First-principles data

Calculations on Ag on Zn's site in Zn3TeSe2 (Cc) with r2SCAN+rVV10, against HSE06's band edges yield a defect's acceptor level, above the valence-band top of 0.66 eV, a defect's deepest level, from the nearer band edge of 0.66 eV, a peak of the defect's emission of 1.46 eV and a defect's classical barrier to capture of 3.43 eV. With r²SCAN, we obtain for orthorhombic Fe2IrPt6 (Fmmm, #69) an energy of formation of -0.23 eV per atom. Calculations on FeNi2 (C2/m) with r²SCAN yield a field gradient Vzz (Fe) of -2.76 ×10²¹ V/m² and a field gradient's asymmetry (Fe) of 0.01. With r²SCAN, we obtain for Sr2MgSnS5 (Cmc21) an elastic constant (C44) of 22.1 GPa, an elastic constant (C55) of 30.0 GPa and an elastic constant (C66) of 25.6 GPa. Calculations on monoclinic MgNb5Rh6 (P2/m, #10) with r²SCAN yield an energy of formation of -0.43 eV per atom. Calculations on Cr3CoAs4 (P2/m) with r2SCAN + spin-orbit coupling yield a spin magnetisation of 0.34 T. With r²SCAN, we obtain for orthorhombic Pu2HfH6 (Immm, #71) an energy of formation of -0.57 eV per atom. With r²SCAN, we obtain for orthorhombic Ag2AsOF5 (Imm2, #44) an energy above hull of 66 meV/atom, a cohesive energy of 3.38 eV/atom and a density of 4.36 g/cm³.